| formula | symmetry | case | theory | formation energy (E$_F$ = E$_g$/2) [eV] |
|---|---|---|---|---|
| CaWO4 | I41/a | Li on Ca's site, in the growth that favours it most | r2SCAN with HSE06 band edges | 0.65 |